Calculated properties

Formula & Space group & Method & Result \\
\hline
Ga₃Sc₂ & Fdd2 & DFT-r2SCAN & 44 component of the elastic stiffness tensor in Voigt notation 58.8 GPa; 55 component of the elastic stiffness tensor in Voigt notation 59.8 GPa; 66 component of the elastic stiffness tensor in Voigt notation 41.4 GPa \\
GaZnRuNi & F4̄3m & DFT-r2SCAN & 11 component of the elastic stiffness tensor in Voigt notation 273 GPa; 12 component of the elastic stiffness tensor in Voigt notation 160 GPa; 44 component of the elastic stiffness tensor in Voigt notation 111 GPa \\
Al₇Mg₆ & R3̄m & DFT-r2SCAN & 11 component of the elastic stiffness tensor in Voigt notation 107 GPa; 12 component of the elastic stiffness tensor in Voigt notation 50.3 GPa; 13 component of the elastic stiffness tensor in Voigt notation 33.2 GPa; 33 component of the elastic stiffness tensor in Voigt notation 106 GPa; 44 component of the elastic stiffness tensor in Voigt notation 19.1 GPa; 14 component of the elastic stiffness tensor in Voigt notation -2.2 GPa \\
GdFe6Ga6 & Immm & DFT-r2SCAN & 11 component of the elastic stiffness tensor in Voigt notation 241 GPa; 12 component of the elastic stiffness tensor in Voigt notation 58.9 GPa; 13 component of the elastic stiffness tensor in Voigt notation 84.0 GPa; 22 component of the elastic stiffness tensor in Voigt notation 259 GPa; 23 component of the elastic stiffness tensor in Voigt notation 45.9 GPa; 33 component of the elastic stiffness tensor in Voigt notation 245 GPa \\
CrSrO₄ & I4₁/a & DFT-r2SCAN & 16 component of the elastic stiffness tensor in Voigt notation -17.1 GPa \\
Al2CTe & I-42d & DFT-r2SCAN & 11 component of the elastic stiffness tensor in Voigt notation 160 GPa; 12 component of the elastic stiffness tensor in Voigt notation 54.2 GPa; 13 component of the elastic stiffness tensor in Voigt notation 75.6 GPa; 33 component of the elastic stiffness tensor in Voigt notation 135 GPa; 44 component of the elastic stiffness tensor in Voigt notation 86.8 GPa; 66 component of the elastic stiffness tensor in Voigt notation 63.9 GPa \\
Ti₂ZrSb & Cmcm & DFT-r2SCAN & 11 component of the elastic stiffness tensor in Voigt notation 144 GPa; 12 component of the elastic stiffness tensor in Voigt notation 73.4 GPa; 13 component of the elastic stiffness tensor in Voigt notation 130 GPa; 22 component of the elastic stiffness tensor in Voigt notation 208 GPa; 23 component of the elastic stiffness tensor in Voigt notation 73.4 GPa; 33 component of the elastic stiffness tensor in Voigt notation 145 GPa \\
ordered W₀.₈Mo₀.₂Cr & P4/mmm & DFT-r2SCAN & 11 component of the elastic stiffness tensor in Voigt notation 527 GPa; 12 component of the elastic stiffness tensor in Voigt notation 162 GPa; 13 component of the elastic stiffness tensor in Voigt notation 162 GPa; 33 component of the elastic stiffness tensor in Voigt notation 525 GPa; 44 component of the elastic stiffness tensor in Voigt notation 116 GPa; 66 component of the elastic stiffness tensor in Voigt notation 117 GPa \\
Ni₂Ge & P6̄2m & DFT-r2SCAN & 11 component of the elastic stiffness tensor in Voigt notation 299 GPa; 12 component of the elastic stiffness tensor in Voigt notation 157 GPa; 13 component of the elastic stiffness tensor in Voigt notation 167 GPa; 33 component of the elastic stiffness tensor in Voigt notation 168 GPa; 44 component of the elastic stiffness tensor in Voigt notation 88.4 GPa \\
apatite-type Ba₅P₃O₁₂Br & - & DFT-r2SCAN & 11 component of the elastic stiffness tensor in Voigt notation 96.2 GPa; 12 component of the elastic stiffness tensor in Voigt notation 39.3 GPa; 13 component of the elastic stiffness tensor in Voigt notation 48.8 GPa; 33 component of the elastic stiffness tensor in Voigt notation 124 GPa; 44 component of the elastic stiffness tensor in Voigt notation 33.4 GPa \\
NiMgY₂O₆ & R3̄ & r2SCAN+U & 11 component of the elastic stiffness tensor in Voigt notation 298 GPa; 12 component of the elastic stiffness tensor in Voigt notation 123 GPa; 13 component of the elastic stiffness tensor in Voigt notation 87.8 GPa; 33 component of the elastic stiffness tensor in Voigt notation 283 GPa; 44 component of the elastic stiffness tensor in Voigt notation 64.1 GPa; 14 component of the elastic stiffness tensor in Voigt notation -23.3 GPa \\
MoLaON₂ & P2₁/c & DFT-r2SCAN & 46 component of the elastic stiffness tensor in Voigt notation -0.3 GPa \\
IrRh₂CoO₈ & P2/m & r2SCAN+U & 11 component of the elastic stiffness tensor in Voigt notation 295 GPa; 12 component of the elastic stiffness tensor in Voigt notation 164 GPa; 13 component of the elastic stiffness tensor in Voigt notation 233 GPa; 22 component of the elastic stiffness tensor in Voigt notation 538 GPa; 23 component of the elastic stiffness tensor in Voigt notation 166 GPa; 33 component of the elastic stiffness tensor in Voigt notation 298 GPa \\
TiCoNiAl & F-43m & DFT-r2SCAN & 11 component of the elastic stiffness tensor in Voigt notation 280 GPa; 12 component of the elastic stiffness tensor in Voigt notation 123 GPa; 44 component of the elastic stiffness tensor in Voigt notation 139 GPa \\
Co₄Fe₂Ge₂C & I4/mmm & DFT-r2SCAN & 11 component of the elastic stiffness tensor in Voigt notation 290 GPa; 12 component of the elastic stiffness tensor in Voigt notation 107 GPa; 13 component of the elastic stiffness tensor in Voigt notation 146 GPa; 33 component of the elastic stiffness tensor in Voigt notation 319 GPa; 44 component of the elastic stiffness tensor in Voigt notation 70.4 GPa; 66 component of the elastic stiffness tensor in Voigt notation 107 GPa \\
IrLu₃O₇ & P2₁/m & DFT-r2SCAN & 11 component of the elastic stiffness tensor in Voigt notation 319 GPa; 12 component of the elastic stiffness tensor in Voigt notation 116 GPa; 13 component of the elastic stiffness tensor in Voigt notation 105 GPa; 22 component of the elastic stiffness tensor in Voigt notation 320 GPa; 23 component of the elastic stiffness tensor in Voigt notation 102 GPa; 33 component of the elastic stiffness tensor in Voigt notation 258 GPa \\